Compound & Space group & System & Method & Largest atomic shift in the host crystal [Å] \\
\hline
Hf$_6$CN$_2$ & P-31m & neutral interstitial H, supercell of 27 atoms & DFT-r2SCAN & 0.030 \\
IrWNbO$_9$ & P3 & neutral Nb interstitial, supercell of 36 atoms & DFT-r2SCAN & 0.740 \\
Y$_2$SrTe$_4$ & P2/m & neutral interstitial H, supercell of 28 atoms & DFT-r2SCAN & 0.405 \\
PdCa$_2$H$_4$ & I4/mmm & neutral interstitial Cu, supercell of 35 atoms & DFT-r2SCAN & 0.813 \\
Sn$_5$Ge$_6$C & Cm & neutral C interstitial, supercell of 36 atoms & DFT-r2SCAN & 0.590 \\
La$_8$SiBi$_5$ & I-4 & neutral interstitial He, supercell of 28 atoms & DFT-r2SCAN & 0.090 \\
InCuPtHf & F-43m & neutral interstitial B, supercell of 32 atoms & DFT-r2SCAN & 0.398 \\
CsRb2BiF6 & R3 & neutral F vacancy (site 1 of 2), 40-atom cell & DFT-PBEsol & 0.196 \\